{"formula": "orthorhombic YMn₂PN", "sg": "Cmcm", "xc": "r2SCAN", "total spin moment per formula unit [μB]": 0.00}